BiSn4In4Sb3 in Cm, no. 8 by MS0 (remark: doubtful: it includes the strain energy of another functional's geometry) → energy relative to the P3m1 ordering 0.574 meV/atom